r2SCAN meta-GGA predicts that K3Ho(PO4)2 [P2_1/m] (at 600 kelvin) has a lattice thermal conductivity of 0.92 W/(m K), an isotopically pure lattice thermal conductivity of 0.92 W/(m K), a lattice thermal conductivity in 100 nm grains of 0.88 W/(m K), a lattice thermal diffusivity of 0.34 mm²/s and an isochoric heat capacity of 2.69 MJ/(m³ K).
r2SCAN meta-GGA gives Y2Cu2O2TeSe [P4mm] a hole mass (in the ab plane) of 0.44 m_e and a hole mass (along c) of 3.0 m_e.
r2SCAN meta-GGA predicts that NaLi2(NH)(NH2) [Pm] has a distance to the next valence band of 0.97 eV.
r2SCAN meta-GGA gives a neutral Si vacancy in Pd3Si [Pnma] (Si-rich) a unrelaxed formation energy of 3.20 eV and a change of net moment of 0.0 μB.
r2SCAN meta-GGA gives Ba2Rh2Ir3B4 [Fmmm] an absorption of a small sphere in water (400 to 700 nm) of 16 μm²/μm³ and an absorption of a small sphere in water (700 to 1350 nm) of 4.7 μm²/μm³.
r2SCAN shifted to the HSE06 gap gives PrAgOSe [P4/nmm] a refractive index at long wavelengths of 2.56, an electronic permittivity of 6.58, a refractive index at 589 nm of 2.84, a birefringence at long wavelengths of 0.010, a birefringence at 589 nm of 0.103 and an onset of direct absorption at 1 per μm of 2.12 eV.
r2SCAN meta-GGA gives GaSi3C3N [Pm] an electronic permittivity of 6.26, an ionic permittivity of 3.90, a refractive index of 2.50, a birefringence of 0.060, a reflectance below the gap of 0.184 and an electronic polarisability of 12.8 Å³ per formula unit.
r2SCAN meta-GGA predicts that Mg2Au [P-62m] has a unscreened plasma energy of free electrons of 5.87 eV, a least unscreened plasma energy over polarisations of 5.77 eV, a lowest plasmon of 9.18 eV, a plasmonic quality −ε1/ε2 at 633 nm of 1.3, a sunlight absorbed by an opaque piece of 19 % and a daylight through a 10 nm film of 23 %.